AuCs3Pb4 (space group Pmmn) was studied in r2SCAN, where its volume of the unit cell (Z = 2) equals 731.8 Å³. Y3GeN (space group Pm-3m) was studied in r2SCAN, where its volume of the unit cell (5 atoms) equals 104.3 Å³ and its volume per atom equals 20.85 Å³. BeH2 (space group I-42d) was studied in LDA, where its volume of the unit cell (Z = 4) equals 87.03 Å³. Within r2SCAN+rVV10, NbSi2 (space group P6/mmm) is found to have a volume of the unit cell of 43.41 Å³ and a number of formula units Z of 1.